Simulation summary

With PBEsol, we obtain for Cu substituting for Ga in Mo2GaC MAX phase (P63/mmc) (1 in 8) an energy of substitution of 0.97 eV.
With HSE06+D3, we obtain for an ultrathin sheet of hafnium triselenide (P2_1/m) (N = 3 layers) a cleaving energy of 0.27 J/m^2.
With r²SCAN, we obtain for ZnBe3Te4 (I-42m) a cell volume per atom of 24.0 Å³/atom.
Calculations on Rb3SmTm2Te6 (C2/m) with r2SCAN+rVV10 yield an E(VB) − E(VB−1) of 0.00 eV.